Calculated properties

Na2NbSe3 (space group C2/m), (11-1) facet / r²SCAN+rVV10 / surface energy per unit area: 0.48 J/m²
Cu2ZnGeS4 (space group Pc), (010) facet / r2SCAN / surface energy per unit area: 0.38 J/m²
Zn2TiO4 (space group P4122), (103) surface / r2SCAN / surface energy per unit area: 1.25 J/m²
MgBeTe2 (space group I-42d), (114) surface / r²SCAN+rVV10 / surface energy per unit area: 0.65 J/m²